Calculated properties

NiRh4 (Immm) by r²SCAN => V<sub>zz</sub>(Ni) -1.54 ×10²¹ V/m², (V<sub>xx</sub> − V<sub>yy</sub>)/V<sub>zz</sub> at the Ni site 0.36, absolute value of eQV_zz/h at the nickel nucleus 6.02 MHz, highest ν<sub>NQR</sub>(Ni) 3.08 MHz
AuPb<sub>2</sub>I<sub>7</sub> (P-1, no. 2) by r2SCAN+rVV10 => density 6.48 g/cm^3, signed distance to the hull of all other phases (positive above) -4 meV atom⁻¹, cohesive energy 2.48 eV atom⁻¹
Ga2GeSe (I-42d) by r²SCAN => V<sub>zz</sub>(Ga) -14.3 ×10²¹ V/m², (V<sub>xx</sub> − V<sub>yy</sub>)/V<sub>zz</sub> at the Ga site 0.45, absolute value of eQV_zz/h at the gallium nucleus 59.1 MHz, highest ν<sub>NQR</sub>(Ga) 30.5 MHz, V<sub>zz</sub>(Ge) -0.59 ×10²¹ V/m², (V<sub>xx</sub> − V<sub>yy</sub>)/V<sub>zz</sub> at the Ge site 0.00
Fe6Co (R-3) by r²SCAN => DOS at the Fermi level 0.64 per eV per atom
MnZn<sub>3</sub>S<sub>4</sub> (P3m1, no. 156) by r2SCAN+rVV10 => ΔE<sub>f</sub> -0.99 eV atom⁻¹
MgCaBaAsP (Cmc2<sub>1</sub>, no. 36), at a temperature of 300 K by r2SCAN+rVV10 => phonon thermal conductivity along the a axis 3.6 W/(m K), κ<sub>L</sub> along b 2.0 W/(m K), c-axis lattice thermal conductivity 2.6 W/(m K)
RuMg<sub>2</sub>LaSr (P4/mmm, no. 123) by r²SCAN => mean ε2 over 800–2500 nm (interband only, no Drude term) 20
Sn<sub>5</sub>Co<sub>6</sub>B<sub>2</sub> (P-62m, no. 189) by r²SCAN => second-order elastic constant C<sub>11</sub> 278 GPa, second-order elastic constant C<sub>12</sub> 94.0 GPa, second-order elastic constant C<sub>13</sub> 91.9 GPa, second-order elastic constant C<sub>33</sub> 320 GPa, second-order elastic constant C<sub>44</sub> 81.8 GPa
orthorhombic CsNd2CuS4 (Cmcm) by r2SCAN+rVV10 => m<sub>e</sub>* (DOS) 0.79 m_e, N<sub>c</sub> at 300 K 1.8e+19 cm⁻³, spacing of the two lowest CBs 0.01 eV, effective mass of holes 2.6 m_e, hole density-of-states effective mass 4.7 m_e, N<sub>v</sub> at 300 K 2.5e+20 cm⁻³
Cr2Pd2C (R-3m) by r²SCAN => absolute value of eQV_zz/h at the palladium nucleus 108 MHz, highest ν<sub>NQR</sub>(Pd) 31.6 MHz, V<sub>zz</sub>(C) 0.55 ×10²¹ V/m², (V<sub>xx</sub> − V<sub>yy</sub>)/V<sub>zz</sub> at the C site 0.50
C10H9N3O3 (P-1) by r2SCAN+rVV10 shifted to the HSE06 gap => n(0) 1.84, high-frequency relative permittivity 3.39, refractive index n (λ = 589 nm) 1.91, long-wavelength birefringence 0.569, birefringence (λ = 589 nm) 0.670, Abbe number 16
Au<sub>2</sub>AgCu<sub>2</sub> (P4/mbm, no. 127) by r²SCAN => DOS at the Fermi level 0.30 per eV per atom